DFT results

| Crystal | Space group | Case | Method | Remark | Result | measured |
|---|---|---|---|---|---|---|
| GaTiF$_6$ | P$\bar{1}$ | - | r2SCAN+U | - | V/N 13 Å³ per atom | - |
| Ba$_2$GaGe | Amm2 | - | r²SCAN | - | principal component of the electric field gradient at the gallium site -3.06 ×10²¹ V/m²; electric field gradient asymmetry η at the gallium nucleus 0.76; modulus of the gallium nuclear quadrupole coupling e²Qq/h 12.6 MHz; highest-frequency Ga NQR line 6.90 MHz; principal component of the electric field gradient at the germanium site -5.79 ×10²¹ V/m²; electric field gradient asymmetry η at the germanium nucleus 0.83 | - |
| α-pentalithium aluminate | - | Li-on-Al antisite | DD-RSH-CAM | - | E(1-/2-) - E$_{VBM}$ 4.30 eV; E$_{CBM}$ - E(1-/2-) 4.82 eV | - |
| TmAgSi | P-62m | - | r²SCAN | - | shear modulus μ 63.8 GPa; Young modulus 158 GPa; Poisson's ratio 0.24; crystal density 8.79 g/cm3; hydrostatic bulk modulus 101 GPa; universal anisotropy 0.11 | - |
| cubic double perovskite Cs$_2$KInCl$_6$ | - | - | HSE06 | - | V/N 34 Å³ per atom | - |
| InY$_2$AlN$_4$ | I$\bar{4}$ | - | WC | - | frequency of the lowest Γ-point optical mode (negative values denote imaginary frequencies) 145.4 1/cm | - |
| SiS2 | P21/c | - | r2SCAN+rVV10 | - | distance to the convex hull 0.0 meV atom⁻¹; cohesive energy per atom 4.41 eV/atom; crystal density 2.18 g/cm3 | SiS2 (Ibam): cohesive energy 4.21 eV per atom (heats of formation); SiS2 (orthorhombic, Ibam): density 2.02 g/cm³ |
| CaFe$_2$Ti$_2$(PO$_4$)$_6$ | R3 | - | r2SCAN+U and HSE06 | signs depend on the cell's orientation | piezoelectric polarisation per unit strain, e$_{11}$ 0.07 C m⁻²; piezoelectric polarisation per unit strain, e$_{14}$ -0.48 C m⁻²; piezoelectric polarisation per unit strain, e$_{15}$ 0.14 C m⁻²; piezoelectric polarisation per unit strain, e$_{22}$ -0.16 C m⁻²; piezoelectric polarisation per unit strain, e$_{31}$ -0.19 C m⁻²; piezoelectric polarisation per unit strain, e$_{33}$ -0.05 C m⁻² | - |
| Na$_3$AgCl$_4$ | I4/mmm | - | r²SCAN | - | ΔE(VB1–VB2) 0.49 eV | - |
| CdZnSnO$_4$ | Imma | - | r²SCAN | doubtful | hole effective mass (harmonic mean over directions) 2.003 m₀ | - |
| Sc$_{12}$Co$_6$Pt | Im$\bar{3}$ | - | r²SCAN | - | plasma frequency 1.68 eV; r.m.s. Fermi speed 1.66 ×10⁵ m/s; figure of merit ρ$_{0λ}$ 33.1 ×10⁻¹⁶ Ω m²; spin polarization of the current -9 % | - |
| Co5PdPt2 | I4/mmm | - | r²SCAN | - | unscreened Drude plasma energy 6.29 eV; minimum Drude plasma frequency over polarization directions 6.22 eV; plasmonic FOM (−Re ε/Im ε) at 633 nm 0.35; opaque-surface solar absorptance α$_{sol}$ 30 %; luminous transmittance of a 10 nm thick film 16 %; hyperbolic spectral bandwidth Δ(ħω) 0.00 eV | - |
| HfMo$_3$Fe$_8$ | P3m1 | - | r2SCAN+SOC | - | spin magnetisation 1.49 T | - |
| FeZrF6 | P-1 | - | HSE06 | - | max abs(m) in Fe atomic spheres 3.49 μ_B | - |
| Sc$_5$Ni$_2$Ir | I4/mcm | - | r²SCAN | - | ε$_2$^inter(0.5 eV) 74; ε$_2$^inter(0.75 eV) 48; ε$_2$^inter(1 eV) 36; ε$_2$^inter(1.25 eV) 27; ε$_2$^inter(1.5 eV) 20; ε$_2$^inter(2 eV) 17 | - |
| SrMg$_2$Hf$_2$O$_7$ | I4/mmm | - | r²SCAN | - | electron mass m* in the basal (ab) plane 0.40 m₀; m$_e$*[001] 5.5 m₀ | - |